Computed values

When NaGdIn2Br6 [C2] is calculated with r2SCAN+rVV10 shifted to the HSE06 gap, the refractive index extrapolated to infinite wavelength is 1.91, the high-frequency dielectric constant is 3.64, the n at 589 nm is 1.97, the zero-frequency electronic birefringence Δn(0) is 0.044, the birefringence at 589 nm is 0.055 and the ν_d is 20. When TlScVCl6 [P-31c] is calculated with r2SCAN+U+rVV10 shifted to the HSE06 gap, the refractive index extrapolated to infinite wavelength is 1.84, the high-frequency dielectric constant is 3.37, the n at 589 nm is 1.88, the zero-frequency electronic birefringence Δn(0) is 0.004, the birefringence at 589 nm is 0.001 and the ν_d is 22.